At the DFT-HSE06 level, AuHfTiO5 [P-1] shows a total magnetic moment of 0.00 μB/formula unit.